DFT results

- Na3VSiO4(BO3) (space group P21/m): HSE06 calculated min. direct gap 3.20 eV
- Ca6Ag5Ge (space group Cmmm): r²SCAN width of the hyperbolic region 0.00 eV, mean imaginary part of the interband dielectric function from 800 to 2500 nm 37
- IrPtSn4 (space group P4/mmm), -0.8% biaxial strain in the (001) plane: PBEsol lowest Γ-point phonon frequency excluding acoustic modes (imaginary reported as negative) 87.55 1/cm
- ZrHf2S2Se4 (space group P3m1): r²SCAN+D3(BJ) lowest Γ-point phonon frequency excluding acoustic modes (imaginary reported as negative) 18.03 1/cm
- RbMgAuS2 (space group Cmme): MACE-MPA-0 (machine-learned potential) lowest Γ-point phonon frequency excluding acoustic modes (imaginary reported as negative) 16.10 1/cm
- UNi2As2 (100) surface (space group P4/nmm), 8.3 Å thick film: BEEF-vdW electron work function 4.46 eV
- MgSnO2F2 (space group Pmmm): r²SCAN V/N 11.8 Å³/atom
- Ag2CdSiTe3S (001) surface (space group Cm): r²SCAN γ_surf 0.24 J/m2
- Nb5Ru3 (110) surface (space group P4/mmm), 6.7 Å thick film: WC calculated electronic band gap 0.00 eV
- Sc3FeAl3Sn2 (space group P-62m): r²SCAN (remark: The state that began with all its spins parallel has lost its moments, and lies 46 meV per spin above this order in r2SCAN, which is far less than parallel spins do in the model. So its spins don't follow the model, and none of these values can be relied on) T_ord (mean field) 457 K, θCW -576 K, energy span of the magnon dispersion 147 meV, maximum spin-wave velocity 89 km/s
- pseudobrookite-type Sc2TiO5: HSE06 calculated electronic band gap 4.93 eV
- (NH4)2Zn(H2P2O7)2·2H2O (space group P-1): r²SCAN+rVV10 shifted to the HSE06 gap long-wavelength refractive index 1.54, electronic dielectric constant 2.36, refractive index n (λ = 589 nm) 1.54, optical anisotropy Δn in the long-wavelength limit 0.044, refractive-index anisotropy at 589 nm 0.044, Abbe's number 88
- Y4Te3Se4 (space group C2/m), electrons: HSE06+SOC Seebeck coefficient at 300 K and a carrier concentration of 1e+18 cm⁻³ -568 μV K⁻¹, Seebeck coefficient at 300 K and a carrier concentration of 1e+19 cm⁻³ -375 μV K⁻¹, Seebeck coefficient at 300 K and a carrier concentration of 1e+20 cm⁻³ -210 μV K⁻¹, Seebeck coefficient at 300 K and a carrier concentration of 1e+21 cm⁻³ -76 μV K⁻¹
- BiSb7 (space group Pm): r²SCAN+rVV10 density of states at the Fermi energy 0.063 per eV per atom
- KFe(SO4)2·H2O (space group P21/m): HSE06 electronic dielectric constant 2.67, refraction index 1.63, Δn 0.141, normal-incidence reflectivity from ε∞ 0.058, electronic polarisability 15.4 Å³ per formula unit; vs experiment: refractive index 1.65 (krausite, at 589 nm, single listed value)
- MoS2 (space group P-6m2): r²SCAN+rVV10 ⟨V_Bader⟩(Mo) 12.4 Å^3, ⟨V_Bader⟩(S) 23.5 Å^3
- BaCaAu2Zn2 (space group P-3m1): r²SCAN density of states at the Fermi energy 0.58 per eV per atom
- Bi3Al5S12 (space group Ia-3d): r²SCAN shifted to the HSE06 gap direct optical absorption onset E_onset at 10 μm⁻¹ 3.25 eV, direct absorption coefficient at 589 nm 0.00 per μm, ideal PCE at 0.5 μm absorber thickness (direct transitions only) 4.5 %
- TiPd3Au4 (space group Immm): r²SCAN single-crystal elastic constant C44 37.9 GPa, single-crystal elastic constant C55 64.7 GPa, single-crystal elastic constant C66 83.7 GPa
- BaCdOSe (space group P63mc): SevenNet-0 (machine-learned potential) lowest Γ-point phonon frequency excluding acoustic modes (imaginary reported as negative) 35.35 1/cm
- Fr2LiGdI6 (space group Fm-3m): r²SCAN+rVV10 mean atoms-in-molecules (AIM) charge on Fr 0.85 e, mean atoms-in-molecules (AIM) charge on Li 0.91 e, mean atoms-in-molecules (AIM) charge on Gd 1.87 e, mean atoms-in-molecules (AIM) charge on I -0.75 e
- Mn2Rh4NiPd (space group Cmmm): PET-OMat-S (machine-learned potential) shear modulus (VRH average) 96.36 GPa, Young's modulus (Voigt–Reuss–Hill average) 243.7 GPa, Poisson's ratio from the Hill-averaged bulk and shear moduli 0.264, polycrystalline longitudinal sound velocity 5.352 km/s, transverse elastic wave velocity in the polycrystal 3.029 km/s, Debye temperature from elastic wave velocities 420.5 K
- Al3P2As (space group I-4m2), under 3 GPa pressure: r²SCAN (remark: without LO-TO splitting) ω_max(Γ) 463 1/cm
- MoAu8 (space group I4/mmm): PBEsol C13 170.8 GPa, C33 182.8 GPa, C44 40.97 GPa, maximum local spin moment 1.378 Bohr magnetons, Poisson's ratio from the Hill-averaged bulk and shear moduli 0.442, polycrystalline longitudinal sound velocity 3.330 km/s
- K2UZrS6 (space group P21/c): r²SCAN+rVV10 closest U–S contact distance 2.54 angstrom, closest Zr–S contact distance 2.54 angstrom, closest K–S contact distance 3.19 angstrom
- MgCdSi2P4 (space group I-4), missing phosphorus atom (VP): r²SCAN with HSE06 band edges (1-/0) CTL above the VBM 1.45 eV, (1-/0) CTL below the CBM 0.67 eV
- AgCuAl2S4 (space group I-42m): r²SCAN mass-specific isochoric heat capacity at 298 K 0.493 J/g·K
- Gd3CuO6 (space group P-1), double counting: following, bands: r2scan, kelvin: 600: r²SCAN+DMFT at 600 K with no U on the anions relative DMFT spectral weight of the magnetic ions at the poorer gap edge (taken as 0 for no gap or a gap set by a wide band) 0.00 %
- CuMgF5 (space group C2/c), neutral missing copper atom (VCu), Cu-rich chemical potentials: r²SCAN E_form 8.85 eV
- BaGaAlS4 (space group P4/nbm): r²SCAN+rVV10 one-dimensional rms displacement of Ba atoms at 0 K 0.042 angstrom, one-dimensional rms displacement of Ga atoms at 0 K 0.045 angstrom, one-dimensional rms displacement of Al atoms at 0 K 0.052 angstrom, one-dimensional rms displacement of S atoms at 0 K 0.054 angstrom
- LiAl(CN2)2 (space group Pbcn): HSE06 electronic dielectric constant 3.45, refraction index 1.86, Δn 0.529, normal-incidence reflectivity from ε∞ 0.090, electronic polarisability 8.48 Å³ per formula unit
- LaY3Ni2 (space group C2/m): r²SCAN density of states at the Fermi energy 0.90 per eV per atom